First-principles data

[r²SCAN+rVV10] HfH2(112) covered by ZrN(100): interfacial work of separation = 2.59 J m-2, d_min (film–substrate) = 2.17 angstrom, contact potential difference (CPD) = -1.24 eV
[r²SCAN+rVV10] Ca3PN(110) covered by AlInP2(112) [zincblende (110)]: interfacial work of separation = 1.04 J m-2, d_min (film–substrate) = 1.84 angstrom, interface dipole = 2.55 eV
[r²SCAN+rVV10] CuZn(110) on Zr-ended Zr2SnC(0001) (211 MAX structure): interfacial work of separation = 3.64 J m-2, metal–substrate work of adhesion W_a (not exceeding 2σ_metal) = 3.23 J m-2, wetting angle = 0 °, interface distance d_int = 2.35 angstrom
[r²SCAN+rVV10] YAlO3(001) covered by Rh(110) (remark: this method failed a lab check: work of separation): interfacial work of separation = 1.88 J m-2
[r²SCAN+rVV10] TiSi(001) covered by Co2B(110): interfacial work of separation = 3.96 J m-2, d_min (film–substrate) = 2.22 angstrom, contact potential difference (CPD) = 0.714 eV
[r²SCAN+rVV10] P42/nmc ZrO2(001) on Fd-3m CoAl2O4(100): interfacial work of separation = 2.69 J m-2, d_min (film–substrate) = 1.82 angstrom, interface dipole = -0.385 eV
[r²SCAN+rVV10] CuSe2(010) covered by Ti(0001): interfacial work of separation = 4.17 J m-2, d_min (film–substrate) = 2.44 angstrom, contact potential difference (CPD) = -0.54 eV
[r²SCAN+rVV10] WTe2(001) covered by Ti3AlC(100): interfacial work of separation = 1.04 J m-2, d_min (film–substrate) = 2.83 angstrom, contact potential difference (CPD) = -1.10 eV